Computed values

According to r²SCAN+rVV10, Na2TeCl5 (space group Cmcm) has a colour CIELAB (L*) of 68, a colour CIELAB (a*) of -5, a colour CIELAB (b*) of 15 and a colour CIELAB (C*) of 16. According to r²SCAN+DMFT at 600 K with a fixed double counting, GaMnGe (space group P4/nmm) has a daylight transmittance of a metal's 10 nm film by DMFT of 18 %, a paramagnet's gap in DMFT's optics of 0.0 eV, a weight of the conductivity under 0.5 eV by DMFT, as a share of the bands' of 101 %, an absorption coefficient at 5000 nm by DMFT of 18.5 per μm, a reflectance at 5000 nm by DMFT of 76 % and a solar absorptance of a flat surface by DMFT of 45.9 %. According to HSE06+D3, a sheet of KSnFI2 (space group P21/m) (1 layer) has a cleavage energy of 0.16 J/m². At the DFT (r2SCAN) level, Hg4SrBa (space group P6/mmm) shows a states at the Fermi level per eV per atom of its element (Ba 5d) of 1.03, a states at the Fermi level per eV per atom of its element (Sr 4d) of 1.02 and a states at the Fermi level per eV per atom of its element (Hg 5d) of 0.009. According to PET-MAD, harmonic, on a structure that the potential relaxed and DFT didn't, Nb2RuO6 (space group Pbcn) has a lowest optical phonon at Γ (negative if imaginary) by a learned potential of 78 cm⁻¹, a highest phonon at Γ without the LO shift by a learned potential of 731 cm⁻¹, a lowest phonon among the waves that double the cell (negative if imaginary) by a learned potential of 40 cm⁻¹, a most imaginary phonon (negative, or 0 if there is none) by a learned potential of 0 cm⁻¹, a top of the phonon spectrum by a learned potential of 745 cm⁻¹ and a mean phonon frequency by a learned potential of 359 cm⁻¹. According to r²SCAN+rVV10, Sn3MgCa4 (space group I4/mcm) has a shear modulus of 28 GPa and a Young's modulus of 67 GPa. At the r²SCAN+rVV10 and r²SCAN level, BiK3As6Se12 (space group P-3) shows an electron Frohlich coupling of 1.07, an electron polaron binding of 19 meV, an electron polaron mass of 0.44 m_e, a hole Frohlich coupling of 1.99, a hole polaron binding of 37 meV and a hole polaron mass of 2.1 m_e. At the r²SCAN+U level, Mn12O7F17 (space group P1) shows a net magnetic moment of 0.00 μB per atom. At the r²SCAN+rVV10 level, NbNaS6 (space group Cc) shows a net magnetic moment of 0.00 μB per atom. At the r²SCAN+SOC level, mobile electrons in double perovskite ReSr2LiO6 (space group I4/m) shows a Seebeck coefficient at 900 K (doping 1e+18 per cm³) of -766 μV/K, a Seebeck coefficient at 900 K (doping 1e+19 per cm³) of -568 μV/K, a Seebeck coefficient at 900 K (doping 1e+20 per cm³) of -370 μV/K and a Seebeck coefficient at 900 K (doping 1e+21 per cm³) of -182 μV/K. At the r²SCAN+rVV10 level, a film of orthorhombic Sr2Ta2O7 (010) on tetragonal SnO2 (110), fit 2 shows a work of separation of 0.521 J/m², a shortest distance across of 2.62 Å and an interface dipole of 0.0735 eV. At the r²SCAN+rVV10 level, NpTe3 (space group Cmcm) shows a net magnetic moment of 0.00 μB per atom. According to hybrid DFT (HSE06), Al2Ga2BP5 (space group R3m) has a theoretical smallest direct gap of 1.656 eV and a hole mass (harmonic mean over directions) of 0.286 m_e. According to r²SCAN+U, Fe2P5O16 (space group P2/c) has an electrons per atom (filled shells, Fe 3d) of 5.6, a band centre from the Fermi level (filled shells, Fe 3d) of -5.78 eV, an electrons per atom (filled shells, P 3p) of 1.1, a band centre from the Fermi level (filled shells, P 3p) of -5.70 eV, an electrons per atom (filled shells, O 2p) of 5.0 and a band centre from the Fermi level (filled shells, O 2p) of -3.09 eV. According to r²SCAN with HSE06 band edges, the Mo3V/amorphous ZrO2 interface (remark: a learned potential made the glass; doubtful) has a hole barrier of 3.96 eV. According to r²SCAN+rVV10, TiSeF8 (space group P21/c) (no spin) has a theoretical least direct gap of 4.73 eV. According to DFT-PBEsol, Mg6GeO8 (space group Fm-3m) has a lowest optical phonon at the zone centre (negative if imaginary) of 206.6 cm⁻¹, a mean electronic relative permittivity of 3.161, a mean lattice thermal conductivity at 300 K of 14.12 W/(m K), a mean lattice thermal conductivity at 300 K with a single isotope of each element of 14.51 W/(m K), a long-wavelength refractive index (mean over directions) of 1.778 and a birefringence (extraordinary less ordinary index) of 0.000. According to DFT (r2SCAN), Rh2NiSc6 (space group Fmmm) has a mean Bader basin volume (Sc) of 14.5 Å³, a mean Bader basin volume (Ni) of 24.5 Å³ and a mean Bader basin volume (Rh) of 29.3 Å³. At the r²SCAN+rVV10 with dielectric-dependent hybrid r²SCAN band edges level, F-43m BeS(111)B on F-43m BAs(111)A, fit 2 (remark: not checked against measurements) shows a valence offset (film less substrate) of -3.28 eV and a conduction offset (film less substrate) of -0.34 eV. At the r²SCAN+U level, UTi2O6 (space group C2/m) shows an effective density of valence states at 300 K of 5.6e+20 per cm³, a distance to the next valence band of its spin of 0.19 eV and a distance to the valence top of the other spin of 2.37 eV. At the DFT (r2SCAN) level, Ga4PtRhY2 (space group Amm2) shows an electrons per atom (filled shells, Y 4d) of 2.0, a band centre from the Fermi level (filled shells, Y 4d) of -2.61 eV, an electrons per atom (filled shells, Rh 4d) of 8.4, a band centre from the Fermi level (filled shells, Rh 4d) of -2.41 eV, an electrons per atom (filled shells, Pt 5d) of 8.9 and a band centre from the Fermi level (filled shells, Pt 5d) of -3.73 eV. At the DFT-PBEsol level, Co3Pd (space group P63/mmc) (spins parallel) shows a net magnetic moment of 1.41 μB per atom. Experiment gives Al (fcc, Fm-3m) a resistivity of 2.6 μΩ cm (273 K). According to DFT (r2SCAN), hcp Al (space group P63/mmc) has a resistivity at 300 K of 2.4 μΩ cm. According to r²SCAN with HSE06 band edges, the P vacancy in SrSi7P10 (space group P1) (site 1a at 0.55 0.16 0.91) has a zero phonon line (hole capture at charge 0) of 0.84 eV, a relaxation energy (hole capture at charge 0) of 0.26 eV, a mean phonon energy (hole capture at charge 0) of 34 meV, a lower bound on the Huang Rhys factor (hole capture at charge 0) of 7.6, a classical barrier to nonradiative capture (hole capture at charge 0) of 0.33 eV and an emission peak if radiative (hole capture at charge 0) of 0.58 eV.